Calculated properties

cubic Ce3AlC [Pm-3m, cubic] by r²SCAN -> magnetic moment 0.5 μB/atom
trigonal NaTh2Ga2Ge2N2 [P-3m1, trigonal] by r²SCAN+rVV10 -> density 7.04 g/cm³, energy above competing phases 9 meV/atom, cohesive energy 5.14 eV/atom, states at Fermi level 0.25 per eV per atom
rhombohedral Tl6SnCl8 [R-3, rhombohedral] by r²SCAN+rVV10 -> electron mass (in the ab plane) 1.6 m_e, electron mass (along c) 0.79 m_e
tetragonal ordered Al2CSe0.5S0.5 [I-4, tetragonal], selenium vacancy, under the most favorable growth conditions for the defect by r²SCAN with HSE06 band edges (remark: further charges may be stable) -> formation energy with Fermi level in mid gap 1.76 eV
LaGaSe2 [Pm] by r²SCAN+rVV10 -> field gradient Vzz (La) 1.61 ×10²¹ V/m², field gradient's asymmetry (La) 0.39, quadrupole coupling size (La) 7.99 MHz, highest NQR line (La) 1.69 MHz, field gradient Vzz (Ga) -9.21 ×10²¹ V/m², field gradient's asymmetry (Ga) 0.25
Sr2PaN3 [C2/m] by r²SCAN -> magnetic moment 0.0 μB/atom
orthorhombic GaCrSe3 [Pnma, orthorhombic] by r²SCAN -> rms displacement along one axis at 0 K (Ga) 0.044 Å, rms displacement along one axis at 0 K (Cr) 0.043 Å, rms displacement along one axis at 0 K (Se) 0.042 Å
Ca3Mg2Zn [Cmcm] by r²SCAN -> quadrupole coupling size (Zn) 5.49 MHz, highest NQR line (Zn) 1.64 MHz
orthorhombic MoPt2Si3 [Pmc21, orthorhombic] by r²SCAN -> bulk modulus 208 GPa
cubic Ba2CrTaS6 [Fm-3m, cubic] by r²SCAN -> mean Bader basin volume (Ba) 25.6 Å³, mean Bader basin volume (Cr) 9.5 Å³, mean Bader basin volume (Ta) 11.7 Å³, mean Bader basin volume (S) 25.3 Å³
tetragonal Rb3Mn2Br2Cl5 [I4/mmm, tetragonal], T = 300 K by r²SCAN+U+rVV10 -> lattice thermal conductivity 0.91 W/(m K), isotopically pure lattice thermal conductivity 0.91 W/(m K), lattice thermal conductivity in 100 nm grains 0.81 W/(m K), lattice thermal diffusivity 0.65 mm²/s, isochoric heat capacity 1.41 MJ/(m³ K), heat capacity weighted anharmonic linewidth percent of frequency 7.9
trigonal CsNaHfBr6 [P-31c, trigonal] by r²SCAN+rVV10 -> field gradient Vzz (Cs) -4.40 ×10²¹ V/m², field gradient's asymmetry (Cs) 0.00, quadrupole coupling size (Cs) 0.365 MHz, highest NQR line (Cs) 0.078 MHz, field gradient Vzz (Na) 0.174 ×10²¹ V/m², field gradient's asymmetry (Na) 0.00